{"formula": "Y₃Co₂Ni(110) surface", "sg": "P4/mmm, no. 123", "case": "7.0 Å thin film", "xc": "PBEsol+DMFT", "Sommerfeld coefficient [mJ/(mol K²)]": 32.922}
{"formula": "V₂RuPt₈", "sg": "C2/m, no. 12", "xc": "r²SCAN", "energy above the convex hull [meV per atom]": 65, "atomisation energy per atom [eV atom⁻¹]": 5.89, "D(EF) [per eV per atom]": 0.87, "bare Sommerfeld coefficient [mJ/(mol K²)]": 22.7, "volumetric mass density [g/cm^3]": 17.99, "ΔEf with SOC [eV atom⁻¹]": -0.325}